{"formula": "Zr3Rh5", "sg": "Cmcm", "xc": "r2SCAN meta-GGA", "total magnetic moment per formula unit [μB]": 0.00}
{"formula": "NiRu2Co", "sg": "P-6m2", "xc": "DFT (PBEsol)", "remark": "another spin order may be lower", "magnetic moment per formula unit [μB]": 0.81}
{"formula": "CsSc3Zr2N6", "sg": "P63/mmc", "xc": "r2SCAN meta-GGA", "net magnetic moment [μB/formula unit]": 0.00}
{"formula": "CrCuSeTe", "sg": "P3m1", "xc": "r2SCAN meta-GGA", "magnetic moment [μB per formula unit]": 3.01}
{"formula": "Ti5In2O2", "sg": "Imma", "xc": "r2SCAN meta-GGA", "remark": "the magnetic order is undecided", "total magnetic moment per formula unit [μ_B]": 0.00}
{"formula": "NbMoCo6", "sg": "P-6m2", "xc": "DFT (PBE)", "net magnetic moment [μB/formula unit]": 1.96}
{"formula": "TaO3", "sg": "Pm-3m", "xc": "r2SCAN meta-GGA", "total spin moment [μB/formula unit]": 1.0}
{"formula": "double perovskite Sr2NdTaO6", "xc": "r2SCAN meta-GGA", "remark": "4f moments left out", "magnetic moment [μB per formula unit]": 0.00}
{"formula": "CaVSi2O7", "sg": "C2", "xc": "r²SCAN+U", "net magnetic moment [μB per formula unit]": 1.00}
{"formula": "BaSm2Se3", "sg": "P-3m1", "xc": "PBEsol+SOC", "remark": "another spin order may be lower", "total spin moment [μB per formula unit]": 11.71}
{"formula": "Li3Fe2PdF12", "sg": "I41md", "xc": "r²SCAN+U", "net moment [μB/formula unit]": 0.00}
{"formula": "Cu2CdGeO4", "sg": "I-42m", "xc": "r2SCAN meta-GGA", "magnetic moment [μB per formula unit]": 0.00}
{"formula": "Sr6Ni2O9", "sg": "I4/m", "xc": "r²SCAN+U", "magnetic moment [μB per formula unit]": 0.00}
{"formula": "CsBa2GeO4F", "sg": "I4/mcm", "xc": "r2SCAN meta-GGA", "total spin moment [μB per formula unit]": 0.00}
{"formula": "Ge(TeO3)2", "sg": "P21/c", "xc": "r²SCANh", "magnetic moment per formula unit [μB]": 0.00}
{"formula": "BaIn2O4", "sg": "Pnma", "xc": "r²SCAN+rVV10", "total magnetic moment per formula unit [μ_B]": 0.00}
{"formula": "SrNi2AsN", "sg": "Cmcm", "xc": "r2SCAN meta-GGA", "magnetic moment [μB/formula unit]": 0.00}
{"formula": "GeVF6", "sg": "R-3", "xc": "r²SCAN+U", "remark": "the magnetic order is undecided", "magnetic moment [μB per formula unit]": 3.00}
{"formula": "Y2Pt5Au", "sg": "Pbam", "xc": "r2SCAN meta-GGA", "magnetic moment per formula unit [μB]": 0.00}
{"formula": "TaCoIr", "sg": "P63/mmc", "xc": "r2SCAN meta-GGA", "total magnetic moment per formula unit [μ_B]": 0.00}
{"formula": "Pa3BrO8", "sg": "C2/m", "xc": "r²SCAN+rVV10", "total magnetic moment [μB/formula unit]": 0.00}
{"formula": "TlOCl", "sg": "P4/nmm", "xc": "optB86b-vdW", "total magnetic moment per formula unit [μB]": 0.00}
{"formula": "RbAcS2", "sg": "R-3m", "xc": "r²SCAN+rVV10", "total magnetic moment [μB per formula unit]": 0.00}
{"formula": "Hf2Zn", "sg": "I4/mmm", "xc": "r2SCAN meta-GGA", "magnetic moment [μB/formula unit]": 0.00}